DFT results

Compound  Functional  Remark  Threshold voltage shift ΔV_th [V]  Extra thickness [Å]  ΔE per cation vs. crystalline oxide [eV]
amorphous SiO2/largely crystalline HfO2 with a mixed oxide layer of 50% Ca and 50% Ga  r2SCAN meta-GGA  a learned potential made the glass  -0.454  1.997  -0.291
amorphous SiO2–HfO2 dielectric stack incorporating a layer of Yb–Mg–O with cation fractions of 75% Yb and 25% Mg  r2SCAN meta-GGA  a learned potential made the glass  -0.277  2.20  0.157
amorphous SiO2/HfO2 with an oxide layer of 75% Na and 25% Al  r2SCAN meta-GGA  a learned potential made the glass  -1.24  1.65  -0.960